First-principles data

In2Ga3N5 (space group #166) / CHGNet 0.3.0 (machine-learned potential) / volume of the conventional unit cell (hexagonal axes): 330.5 Å³ / number of formula units Z: 3
MnNi3 (space group #187) / LDA / unit cell volume: 39.98 Å³ / number of formula units Z: 1
ScZrTe (space group #129) / mBEEF / conventional cell volume (Z = 2): 135.0 Å³ / volume per atom: 22.50 Å³
Cu3AuAg2Zn8 (space group #6) / PET-MAD-S 1.6 (machine-learned potential) (remark: doubtful: the cell's symmetry or starting geometry may have kept it from a lower structure) / unit cell volume: 205.9 Å³ / number of atoms in the cell: 14
Pt2Pd2Mg (space group #71) / PBEsol / unit cell volume: 149.5 Å³ / number of formula units Z: 2
W2Nb2Si3Ge (space group #25) / PET-OMAD-S (machine-learned potential) / volume of the unit cell: 123.3 Å³ / number of atoms in the cell: 8 / volume per atom: 15.41 Å³
LuYTa2O8 (space group #3) / PBE / unit cell volume (12 atoms): 148.5 Å³
RbZn4As3 (space group #166) / r²SCAN / conventional cell volume (hexagonal axes, Z = 3): 541.2 Å³
Li2Ag4As2TeS7 (space group #6) / r²SCAN / unit cell volume: 366.6 Å³ / number of formula units Z: 1 / volume per atom: 22.91 Å³
KInBa2Br6 (space group #146) / HSE06 / cell volume (hexagonal axes, 30 atoms): 1304 Å³ / volume per atom: 43.47 Å³
Sr2PtO4 (space group #61) / r²SCAN / unit-cell volume: 393.4 Å³ / number of formula units Z: 4
hexagonal La2O3 (space group #164) / PBEsol, at 300 K with vibrations, on the crystal relaxed again in that / cell volume (5 atoms): 81.00 Å³
Tl2VSCl5 (space group I4mm) / BLYP / unit cell volume (18 atoms): 535.0 Å³
YScInN3 (space group I4mm) / PBE / unit cell volume: 157.4 Å³ / number of formula units Z: 2 / volume per atom: 13.12 Å³
ZnTe (space group P6422) / r2SCAN+rVV10 / cell volume: 152.9 Å³ / number of atoms in the cell: 6
TiMoN2 (space group #194) / r²SCAN / unit cell volume: 77.84 Å³ / number of atoms in the cell: 8
Cs2Hg3I6Br2 (space group #8) / r²SCAN / unit-cell volume: 1214 Å³ / number of formula units Z: 2
NaTlSb2Se4 (space group #12) / PBEsol / volume of the unit cell (Z = 2): 424.6 Å³ / volume per atom: 26.54 Å³
ordered Ge0.5Si0.5N (space group #160) / PBE+D3(BJ) / unit cell volume (hexagonal axes, 12 atoms): 157.9 Å³
cubic CdSe (space group #216) / PET-OMat-S (machine-learned potential) / conventional cell volume: 239.2 Å³ / number of formula units Z: 4 / volume per atom: 29.90 Å³
CoAl (space group #198) / r2SCAN+rVV10 / volume of the unit cell (Z = 4): 93.52 Å³
Sc2TaPt3 (space group #71) / HSE06 / volume of the conventional unit cell (Z = 2): 218.1 Å³
WVSe4 (space group #187) / rev-vdW-DF2 / unit cell volume (6 atoms): 122.0 Å³
Nb2Ru3Sn2 (space group R3m) / PBEsol / cell volume (hexagonal axes, Z = 3): 360.6 Å³
BaPb3Se4 (space group Pm-3m) / PET-OMAD-S (machine-learned potential) / conventional cell volume: 242.4 Å³ / number of formula units Z: 1
CeZnSi (space group P63/mmc) / PBE / cell volume V: 125.7 Å³ / number of atoms in the cell: 6 / volume per atom: 20.95 Å³
ScHfV2O6 (space group #1) / r2SCAN+U / cell volume V (Z = 1): 112.9 Å³
Be2MnN2 (space group #139) / r2SCAN+rVV10 / volume of the unit cell: 101.3 Å³ / number of formula units Z: 2
SnCl3Br (space group #31) / PET-OMat-S+D3(BJ) (machine-learned potential) / cell volume V (Z = 2): 333.4 Å³
Co2(AsO4)(OH) (space group Pnnm) / r2SCAN+U / cell volume V (Z = 4): 433.4 Å³
Ti3WC3N (space group #160) / r²SCAN / unit cell volume (hexagonal axes, Z = 3): 240.2 Å³ / volume per atom: 10.01 Å³
In4P2AsSb (space group #156) / LDA / cell volume: 221.4 Å³ / number of formula units Z: 1